Calculated properties

Zr3Cu2In3 [#189] by r2SCAN → distance to the convex hull 31 meV/atom, cohesive energy 4.34 eV atom⁻¹, density of states at the Fermi energy 0.73 per eV per atom, γ_bare 13.76 mJ/(mol K²), theoretical density 7.90 g/cm3
EuTl3 [#221] by r2SCAN → distance to the convex hull 0.0 meV/atom, cohesive energy 2.45 eV atom⁻¹, density of states at the Fermi energy 0.75 per eV per atom, γ_bare 7.04 mJ/(mol K²), theoretical density 11.13 g/cm3, formation energy per atom including spin-orbit coupling -0.387 eV atom⁻¹
Ni15SnSb4 [#123] by r2SCAN → distance to the convex hull 29 meV/atom, cohesive energy 4.26 eV atom⁻¹, density of states at the Fermi energy 0.82 per eV per atom, γ_bare 38.8 mJ/(mol K²), theoretical density 9.82 g/cm3, formation energy per atom including spin-orbit coupling -0.096 eV atom⁻¹
Zr3NbAl2C2 [#156] by r2SCAN → distance to the convex hull 66 meV/atom, cohesive energy 6.44 eV atom⁻¹, density of states at the Fermi energy 0.37 per eV per atom, γ_bare 6.96 mJ/(mol K²), theoretical density 5.57 g/cm3